First-principles data

## Ce2PmSm3N6 in C2/m
r²SCAN results
cell volume: 389.3 Å³
number of atoms in the cell: 24

## HI3O8 in P2_1/c
r2SCAN+D4 results
cell volume: 651.4 Å³
number of atoms in the cell: 48

## Ba2YGaS5 (barium yttrium gallium sulfide) in Cmc2_1
MACE-MPA-0+D3(BJ) (machine-learned potential) results
cell volume (Z = 4): 935.7 Å³

## Pb2Sn2Se2TeS in Cm
GGA-PBEsol results
cell volume: 444.1 Å³
number of formula units Z: 2

## Nb4Mn4Ni4Al3Ga in P-43m
r²SCAN results
cell volume (16 atoms): 210.6 Å³

## AcMg3Bi3 in R-3
r2SCAN+rVV10 results
cell volume (hexagonal axes): 1412 Å³
number of atoms in the cell: 42
volume per atom: 33.63 Å³

## Rb2TlMnCl6 (rubidium thallium manganese chloride) in P-1
r2SCAN+U+rVV10 results
cell volume: 569.2 Å³
number of atoms in the cell: 20
volume per atom: 28.46 Å³

## Sn2SSe3 in P3m1
DFT-LDA results
cell volume: 142.9 Å³
number of formula units Z: 1

## Hf(BO3)F in Pmma
HSE results
cell volume (12 atoms): 161.3 Å³

## Ti-Pt-Ga compound TiPt2Ga in P6_3/mmc
r2SCAN+SOC results
cell volume: 127.6 Å³
number of formula units Z: 2

## AlIn3Ga2As6 (aluminum indium gallium arsenide) in P1
PET-OMat-S+D3(BJ) (machine-learned potential) results
cell volume (12 atoms): 306.9 Å³

## Sn3As2Se6 in P-31m
GGA-PBEsol results
cell volume (Z = 1): 288.2 Å³
volume per atom: 26.20 Å³

## gray As
PET-OMAD-S+D3(BJ) (machine-learned potential) results
cell volume (hexagonal axes, 6 atoms): 118.1 Å³

## Y-Sc-Zn-In compound YScZnIn in P4_2/mmc
r2SCAN+SOC results
cell volume (8 atoms): 181.6 Å³

## AgSbO3 in Fd-3m
BEEF-vdW results
cell volume (Z = 16): 1153 Å³

## Ag2MnInO4 (silver manganese indium oxide) in C2/m
HISS results
cell volume: 215.1 Å³
number of formula units Z: 2

## HgSe (mercury selenide) in C2
PET-OMat-S+D3(BJ) (machine-learned potential) results
cell volume: 310.8 Å³
number of formula units Z: 6

## In6P5As in Pmm2
DFT-LDA results
cell volume (Z = 1): 302.6 Å³

## GaB4As2P2Sb in P1
r²SCAN results
cell volume (10 atoms): 151.6 Å³

## titanite-type CaSi2O5
r²SCAN results
cell volume (32 atoms): 321.3 Å³
volume per atom: 10.04 Å³

## In3P2 (indium phosphide) in P-4m2
r2SCAN+rVV10 results
cell volume: 515.0 Å³
number of formula units Z: 4

## MgZn2O3 in P63mc
HSE results
cell volume: 142.8 Å³
number of formula units Z: 2
volume per atom: 11.90 Å³

## Cd4Te3S in P-43m
PET-OMAD-S (machine-learned potential) results
cell volume: 253.3 Å³
number of atoms in the cell: 8

## Ba2Ag5BiSe5S in Cm
r²SCAN results
cell volume (Z = 2): 724.6 Å³
volume per atom: 25.88 Å³

## hexagonal close-packed Ti
RPBE results
cell volume: 35.80 Å³
number of atoms in the cell: 2
volume per atom: 17.90 Å³

## NbMoSe (niobium molybdenum selenide) in P4/nmm
r2SCAN+D4 results
cell volume: 110.9 Å³
number of formula units Z: 2
volume per atom: 18.49 Å³

## PdSe2Cl6 in C2/c
r2SCAN+rVV10 results
cell volume: 945.0 Å³
number of formula units Z: 4

## Bi2Se2ICl in Pmn21
PBE+D3(BJ) results
cell volume: 358.7 Å³
number of atoms in the cell: 12

## Ba-Ca-Sn-Bi compound BaCaSnBi in Pmmm
HSE results
cell volume: 135.3 Å³
number of atoms in the cell: 4

## Mg-Ir-Pd-In compound Mg3Ir2PdIn3 in P-62m
r²SCAN results
cell volume: 159.1 Å³
number of formula units Z: 1

## KIr2O6 (potassium iridium oxide) in P-31m
r²SCAN results
cell volume: 138.2 Å³
number of formula units Z: 1

## LiCaSb (lithium calcium antimonide) in Pnma
GGA-PBE results
cell volume (12 atoms): 296.8 Å³